Calculated properties

NiSn2Te3 (P63/mmc); r2SCAN+rVV10; cell volume V: 357.0 Å³; number of formula units Z: 2
AgSc<sub>6</sub>Te<sub>2</sub> (P-62m); r2SCAN; unit cell volume: 203.8 Å³; number of formula units Z: 1
wurtzite AlN (P63mc); r2SCAN+D4; unit cell volume: 41.28 Å³; number of atoms in the cell: 4
CuP3O8 (C2/m); PBEsol; cell volume (24 atoms): 298.3 Å³
LaCuSO (R3m); r2SCAN; volume of the conventional unit cell (hexagonal axes): 271.6 Å³; number of atoms in the cell: 12
SnHgCuAuS<sub>4</sub> (I-4); PET-OMAD-S (machine-learned potential); unit-cell volume (Z = 2): 354.8 Å³; volume per atom: 22.17 Å³
Lu3NiRh2 (P4/mmm); r2SCAN; cell volume: 109.3 Å³; number of atoms in the cell: 6; volume per atom: 18.22 Å³
SnPbSTe (R3m); PET-OMAD-S (machine-learned potential); unit cell volume (hexagonal axes, Z = 3): 339.3 Å³; volume per atom: 28.28 Å³
MoZrS<sub>4</sub> (P-6m2); rev-vdW-DF2; unit cell volume: 120.5 Å³; number of atoms in the cell: 6; volume per atom: 20.09 Å³
Sn<sub>4</sub>SSe<sub>2</sub>Te (Pm); optB88-vdW; cell volume: 245.6 Å³; number of formula units Z: 1; volume per atom: 30.69 Å³
Hf3SnO8 (P-4m2); PET-MAD-S 1.6+D3(BJ) (machine-learned potential); unit cell volume (12 atoms): 133.4 Å³
AuAgNi2In (R3m); MACE-MPA-0 (machine-learned potential); cell volume (hexagonal axes): 243.8 Å³; number of formula units Z: 3